First-principles data

BaVF6 (#2)
functional: r²SCAN+U
remark: the magnetic order is undecided
magnetic moment: 1.00 μB per formula unit

β-PbO (#57)
functional: vdW-DF-cx
total magnetic moment: 0.00 μB per formula unit

IrNi2Cu (#47)
functional: PBE
remark: doubtful; another spin order may be lower
net magnetic moment: 0.91 μB/formula unit

Ca9Si3Sb2 (#119)
functional: r2SCAN
total spin moment: 0.00 μB per formula unit

Zn3AsI3 (Pm)
functional: r2SCAN
magnetic moment: 0.00 μB/formula unit

ScC2N3Te (Pmma)
functional: r²SCAN+rVV10
magnetic moment: 0.00 μB/formula unit

YAgSb2 (#129)
functional: r2SCAN
magnetic moment: 0.00 μB per formula unit

MgPd2Pb (#225)
functional: r2SCAN
magnetic moment: 0.00 μB/formula unit

Ba6Cd2As2S5 (R-3m)
functional: r2SCAN
net moment per formula unit: 0.00 μB

NaFeO2 (P41212)
functional: LDA
total magnetic moment: 0.00 μB per formula unit

FeCuZn6 (#123)
functional: r2SCAN
total magnetic moment: 0.00 μB/formula unit

BiCuO(AsO4) (#2)
functional: r²SCAN+U
total moment μ_tot: 0.00 μB per formula unit

BaMoP2O8 (C2/m)
functional: MS2
remark: other calculations of this phase find no net moment
magnetic moment: 2.00 μB per formula unit

NiPdPtGe (#69)
functional: r2SCAN
magnetic moment: 0.00 μB per formula unit

scheelite-type PbMoO4
functional: r2SCAN
total magnetic moment per formula unit: 0.00 μB

Na2ZnCl4 (#62)
functional: r²SCAN+rVV10
magnetic moment: 0.00 μB/formula unit